Computed values

With r2SCAN+rVV10 with HSE06 band edges, we obtain for a F<sub>O</sub> center in CdMoTeO<sub>6</sub> (P-42<sub>1</sub>m, No. 113) (4e site at (0.18, 0.68, 0.43), most favorable growth conditions for the defect) (remark: further charges may be stable) a ΔH<sub>f</sub> (E<sub>F</sub> = E<sub>VBM</sub> + E<sub>g</sub>/2) of 0.09 eV.
Calculations on Ba<sub>2</sub>Sn<sub>2</sub>Bi (Cmmm, No. 65) with r2SCAN+rVV10 yield a C11 of 71.1 GPa, a C12 of 25.1 GPa, a C13 of 19.8 GPa, a C22 of 84.8 GPa, a C23 of 13.3 GPa and a C33 of 53.5 GPa.
With r²SCAN, we obtain for Tb<sub>4</sub>Zn<sub>5</sub>Ge<sub>6</sub> (Cmc2<sub>1</sub>, No. 36) a N(E<sub>F</sub>) of 0.23 per eV per atom.
Calculations on W<sub>2</sub>OsN (P4/nmm, No. 129) with r²SCAN yield a magnetic moment per atom of 0.00 μ_B/atom.
With r²SCAN, we obtain for Sc<sub>2</sub>Ni<sub>2</sub>Sn (P4/mbm, No. 127) a root-mean-square displacement of scandium along the c axis at 298 K of 0.081 Å, a Sc RMS displacement ⊥ c at 298 K of 0.087 Å, a root-mean-square displacement of nickel along the c axis at 298 K of 0.111 Å, a Ni RMS displacement ⊥ c at 298 K of 0.088 Å, a root-mean-square displacement of tin along the c axis at 298 K of 0.088 Å and a Sn RMS displacement ⊥ c at 298 K of 0.077 Å.
With r2SCAN+U, we obtain for CsSn<sub>2</sub>MoF<sub>8</sub> (P-1, No. 2) a V/N of 19.1 A^3/atom.
Calculations on MgCo<sub>6</sub>SbAs<sub>3</sub> (P-6m2, No. 187) with r²SCAN yield a bulk resistivity times mean free path along the axis where the product is largest of 105 ×10⁻¹⁶ Ω m².
Calculations on Sc<sub>3</sub>Pt<sub>4</sub>Zn<sub>4</sub> (Immm, No. 71) with r²SCAN yield an ε<sub>2</sub>^inter(0.5 eV) of 84, an ε<sub>2</sub>^inter(0.75 eV) of 67, an ε<sub>2</sub>^inter(1 eV) of 46, an ε<sub>2</sub>^inter(1.25 eV) of 42, an ε<sub>2</sub>^inter(1.5 eV) of 27 and an ε<sub>2</sub>^inter(2 eV) of 19.